| compound | space group | theory | remark | calculated optical gap by G0W0 and the Bethe-Salpeter equation [eV] |
|---|---|---|---|---|
| cristobalite-type boron phosphate | I-4, no. 82 | G0W0 with the Bethe-Salpeter equation (from r2SCAN) | estimated for the indirect exciton, with the direct one at 10.22 eV | 9.95 |